With DFT (r2SCAN), we obtain for ScIr2 on 4H-SiC(0001) an areal energy density of the interface of 0.76 J/m^2.

With r2SCAN+rVV10, we obtain for BaMg2Se3 (space group Immm) an rms vibrational amplitude of barium along a single axis at T = 0 K of 0.043 Å, an rms vibrational amplitude of magnesium along a single axis at T = 0 K of 0.060 Å and an rms vibrational amplitude of selenium along a single axis at T = 0 K of 0.045 Å.

With LAK, we obtain for MgBeZn$_2$S$_4$ (space group R3m, no. 160) a conduction-band effective mass of 0.27 mₑ.

With DFT (r2SCAN), we obtain for a Ti$_5$Ge$_3$/CdZnTe$_2$ (110) Schottky junction an areal energy density of the interface of 0.957 J/m^2.

With r2SCAN+rVV10 with HSE06 band edges, we obtain for Ga vacancy in Ba2GaGeN (space group P21/m) (remark: further charges may be stable) an unpaired-electron count n$_{unp}$ at a net charge of +3 of 0.00, an unpaired-electron count n$_{unp}$ at a net charge of +2 of 1 and an unpaired-electron count n$_{unp}$ at a net charge of +1 of 0.00.

Calculations on KSmP$_4$O$_{12}$ (space group C2/c, no. 15) with DFT (r2SCAN) yield an averaged K self-IFC of 29 N/m, an averaged Sm self-IFC of 224 N/m, an averaged P self-IFC of 1035 N/m and an averaged O self-IFC of 388 N/m.

Calculations on electrons in Ag2HgSnSe3S (space group Cm) with HSE06+SOC yield a (PF/τ)_max (300 K) of 1.1 ×10¹⁰ W/(m K² s), a (PF/τ)_max (600 K) of 3.1 ×10¹⁰ W/(m K² s) and a (PF/τ)_max (900 K) of 5.8 ×10¹⁰ W/(m K² s).

With r2SCAN with spin-orbit coupling in second variation, we obtain for YCo$_4$Ir (space group P$\bar{6}$m2, no. 187) an orbital magnetic moment of the most magnetic atom (r2SCAN) of 0.120 μ_B.

Calculations on Nd$_2$SiO$_5$ (space group P2$_1$/c, no. 14) with DFT (r2SCAN) yield an average Bader volume per Nd atom of 16.3 Å3, an average Bader volume per Si atom of 2.8 Å3 and an average Bader volume per O atom of 15.0 Å3.

With DFT (r2SCAN), we obtain for Ti4SiC3 (space group R-3m) a volumetric mass density of 4.60 g/cm3, a formation energy with respect to competing phases of -1 meV/atom, a cohesive energy per atom of 6.72 eV/atom and a DOS at E$_F$ of 0.28 per eV per atom. Measurements on Ti4SiC3 (P63/mmc) find a density of 4.59 g/cm³ (theoretical density from lattice parameters).

Calculations on tetragonal Mo$_3$B$_2$ (100)/cubic TaN (100) with r2SCAN+rVV10 yield a W$_{sep}$ of 5.06 J/m^2, a shortest nearest-neighbour distance across the interface of 2.08 Å and a contact potential across the interface of 0.755 eV.

Calculations on Zn2InGa (space group Cmcm) with DFT (r2SCAN) yield a plasma frequency of 8.76 eV, a Fermi velocity v$_F$ (rms) of 13.2 ×10⁵ m/s, a product of resistivity and mean free path of 8.80 ×10⁻¹⁶ Ω m², a ħω_p,min of 7.49 eV, a maximum Drude plasma frequency of 9.54 eV and a resistivity × MFP along the best axis of 7.68 ×10⁻¹⁶ Ω m².

With DFT (r2SCAN), we obtain for double perovskite La$_2$MgTiO$_6$ (evaluated at temperature T = 300 K) a phonon thermal conductivity along the a axis of 4.7 W m⁻¹ K⁻¹, a phonon thermal conductivity along b of 3.8 W m⁻¹ K⁻¹ and a κ$_{lat}$ (c axis) of 4.7 W m⁻¹ K⁻¹.

With HSE06+BSE, we obtain for Li$_2$AlCoO$_4$ (space group P2/m, no. 10) an E$_X$ (lowest bright state) of 3.830 eV.

Calculations on Sc$_2$Fe$_2$C$_3$ (space group C2/m, no. 12) with DFT (r2SCAN) yield an atomic volume of 12 Å³/atom.

Calculations on Pu3Al (space group Pm-3m) with DFT (r2SCAN) yield a calculated E$_g$^SOC of 0.00 eV.